Calculations on lead pyrophosphate (P-1) with r2SCAN shifted to the HSE06 gap yield a threshold energy for direct absorption of 1 per micrometer of 5.41 eV, a calculated excess of the optical onset over the energy gap of 0.32 eV, a threshold energy for direct absorption of 10 per micrometer of 5.90 eV, a direct optical absorption coefficient α at λ = 589 nm of 0.00 per μm and a maximum theoretical PV efficiency for a 0.5-micrometer-thick absorber (direct absorption only) of 0.0 %. With r2SCAN meta-GGA, we obtain for VLa7O7Se5 (Cmcm) an elastic tensor component C44 of 22.1 GPa, an elastic tensor component C55 of 37.9 GPa and an elastic tensor component C66 of 30.4 GPa. With HSE06 hybrid DFT, we obtain for Cd2ThBa2Sb4 (C2/m) a calculated band-gap energy of 0.27 eV. Calculations on the (011) face of Ga8Ge (Fmmm) (3 Ga termination above 3 Ga) with r2SCAN meta-GGA yield a workfunction of 4.33 eV.